Computed values

r²SCAN predicts that monoclinic GdCu₁₁(BO₄)(PO₄)₃ (#8) has a unit cell volume of 761.6 Å³, a number of formula units Z of 2 and a volume per atom of 11.90 Å³. HSE gives orthorhombic CuTi₂SbP₂ (#25) a unit cell volume of 95.60 Å³ and a number of formula units Z of 1. PET-MAD-S 1.6+D3(BJ) (machine-learned potential) predicts that orthorhombic Mo₂S₃Se (#25) has a unit cell volume of 221.4 Å³ and a number of formula units Z of 2. r2SCAN+rVV10 predicts that CuAu-I ordered In₀.₅Ga₀.₅As has a unit cell volume (4 atoms) of 100.9 Å³ and a volume per atom of 25.22 Å³. r2SCAN+D4 gives C5H3ClN2O2 (P1) a unit cell volume of 147.2 Å³ and a number of formula units Z of 1. r²SCAN predicts that orthorhombic VPd₂ intermetallic (#71) has a unit cell volume (Z = 2) of 86.58 Å³. r²SCAN predicts that AgTaO3 (C2/m) has a unit cell volume of 572.0 Å³, a number of atoms in the cell of 40 and a volume per atom of 14.30 Å³. PET-MAD-S 1.6 (machine-learned potential) gives cubic Mg₄AgAu₃ intermetallic (#229) a unit cell volume of 281.9 Å³, a number of formula units Z of 2 and a volume per atom of 17.62 Å³.